At the HSE06 hybrid DFT level, 2H-tungsten ditelluride (carriers: holes) shows a HSE06 hole effective mass along the lightest direction of 0.32 m₀, a mh* in the heaviest direction (HSE06) of 3.05 m₀, an assured hole DOS mass mdh calculated with the HSE06 hybrid functional of 0.87 m₀, a valence band complexity factor Nv*K* from HSE06 of 2.6, an assured Nv*K* for holes (HSE06) of 2.6 and a smallest HSE06-calculated vertical energy distance from the hole band to the next band near the VB edge of 0.61 eV.
At the r2SCAN meta-GGA level, orthorhombic RuSbTe in Pmn2₁, orthorhombic shows a PDOS(EF) of ruthenium 4d orbitals per eV per atom of Ru of 0.82, a PDOS(EF) of antimony 5s orbitals per eV per atom of Sb of 0.020, a PDOS(EF) of antimony 5p orbitals per eV per atom of Sb of 0.27, a PDOS(EF) of tellurium 5s orbitals per eV per atom of Te of 0.017 and a PDOS(EF) of tellurium 5p orbitals per eV per atom of Te of 0.24.
At the r2SCAN+U level, monoclinic CuPtO₄ in P2₁/c, monoclinic shows a local magnetic moment on Cu of 0.94 μB and a local magnetic moment on Pt of 0.32 μB.
According to HSE06 hybrid DFT, rhombohedral YRh₃ in R3̄m, rhombohedral has a calculated band gap Eg of 0.00 eV. As measured, YRh3 (phase not stated) has a band gap of 0 eV (a metal, no gap).
According to r2SCAN meta-GGA, rhombohedral Sc₄Ir₂Au in R3̄m, rhombohedral has a g(EF) of 0.45 per eV per atom.
According to r2SCAN+U, Fr2PuI6 in Fm-3m has an EFG tensor eigenvalue Vzz for Fr of 1.21 ×10²¹ V/m², an EFG asymmetry parameter η at the Fr site of 0.00, an EFG tensor eigenvalue Vzz for I of 16.2 ×10²¹ V/m², an EFG asymmetry parameter η at the I site of 0.11, a magnitude of e²qQ/h at the I site of 270 MHz and a highest NQR transition frequency for I of 80.9 MHz.
At the r2SCAN meta-GGA level, cubic Ti₃AlC₄ in Pm3̄m, cubic (at T = 300 K) (remark: metallic, and in good metals electrons carry most of the heat; the lattice part leaves out scattering by electrons, so may be too high) shows an electronic part of the thermal conductivity at room temperature derived from the electrical resistivity via the W–F law of 43 W/m-K, a κL of 26 W/m-K, an isotopically pure lattice thermal conductivity of 27 W/m-K, a lattice thermal conductivity κL for 100 nm grains of 16 W/m-K, a lattice thermal diffusivity (D_lat) of 9.0 mm²/s, a volumetric heat capacity at constant volume of 2.93 MJ/(m³ K) and a specific-heat-weighted anharmonic phonon linewidth in percent of frequency of 0.78.
At the r2SCAN meta-GGA level, BaSr3Mg2As2P2 in Cm shows an atomic volume of 28.9 Å³ per atom.
According to r2SCAN meta-GGA, Ta7Fe3B8 in P6/mmm has a g(EF) of 0.23 per eV per atom.
According to r2SCAN with HSE06 band edges, N_{S} in hexagonal La₃CuSiS₇ in P6₃, hexagonal (6c (0.12, 0.59, 0.28)) has a (-1/0) charge transition level above the VBM of 0.65 eV and a (-1/0) charge transition level below the CBM of 2.02 eV.
At the r2SCAN+U+rVV10 level, In2CrTiF8 in P-1 shows a Ti–F nearest-neighbor distance of 1.90 Å, a Cr–F nearest-neighbor distance of 1.91 Å and an In–F nearest-neighbor distance of 2.42 Å.
According to r2SCAN+U, rhombohedral Mg₂TaVO₆ in R3, rhombohedral (at T = 600 K) has a κL of 3.5 W/m-K, an isotopically pure lattice thermal conductivity of 3.5 W/m-K, a lattice thermal conductivity κL for 100 nm grains of 2.8 W/m-K, a lattice thermal diffusivity (D_lat) of 0.98 mm²/s, a volumetric heat capacity at constant volume of 3.62 MJ/(m³ K) and a specific-heat-weighted anharmonic phonon linewidth in percent of frequency of 4.9.
According to r2SCAN + spin-orbit coupling, electrons in tetragonal gallium(III) selenide (Ga₂Se₃) in I4₁md, tetragonal has a Seebeck coefficient at 600 K and a carrier concentration of 1e+18 cm⁻³ of -620 μV K⁻¹, a Seebeck coefficient at 600 K and a carrier concentration of 1e+19 cm⁻³ of -423 μV K⁻¹, a Seebeck coefficient at 600 K and a carrier concentration of 1e+20 cm⁻³ of -232 μV K⁻¹ and a Seebeck coefficient at 600 K and a carrier concentration of 1e+21 cm⁻³ of -86 μV K⁻¹.
According to r2SCAN meta-GGA, rhombohedral La₄InAl₃ in R3̄m, rhombohedral has an elastic tensor component C11 of 105 GPa, an elastic tensor component C12 of 31.2 GPa, an elastic tensor component C13 of 18.8 GPa, an elastic tensor component C33 of 116 GPa, an elastic tensor component C44 of 24.9 GPa and an elastic tensor component C14 of -16.8 GPa.
At the r2SCAN meta-GGA level, glassy Co₀.₈₂Zr₀.₀₇B₀.₀₆Fe₀.₀₅ (remark: a learned potential made the glass; some cells are partly ordered; this method failed its lab check) shows a κph at room temperature of 0.91 W/m-K.
According to r2SCAN meta-GGA, the (112) surface plane of tetragonal La₂In₃Sn₃ in P4mm, tetragonal has a surface formation energy of 0.63 J/m2.